Simulation summary

Within r2SCAN meta-GGA, Na6GaP3 (space group #2) is found to have a Pugh's ductility index (B/G) of 1.43, a longitudinal wave velocity of 4.98 km s⁻¹, a v_t of 3.00 km s⁻¹, a Debye sound velocity v_D of 3.31 km s⁻¹, a Debye temperature T_D of 349 K and a minimal lattice thermal conductivity (k_min) of 0.76 W m⁻¹ K⁻¹.

Rb2Cd(CO3)2 (space group #166) was studied in r2SCAN meta-GGA, where its calculated smallest direct band-gap energy E_g,dir equals 3.39 eV.